- MgLa2FeS6 (R-3): DFT (PBEsol) unit cell volume (hexagonal axes, 30 atoms) 587.8 Å³
- A-site-ordered perovskite DyCu3Fe4O12: r2SCAN+U cell volume V 398.8 Å³, number of formula units Z 2